Task: estimate the r2SCAN meta-GGA result for K₂O₁₂TaTe₃ [R3̄m].
Answer: formation energy -1.67 eV/atom

Q: What does r2SCAN+rVV10 shifted to the HSE06 gap give for Cl₄HgTl₄ [I4/m]?
A: The refractive index at 589 nm (E ⊥ c) is 2.46 and the real part of the refractive index for E ∥ c at 589 nm is 2.18.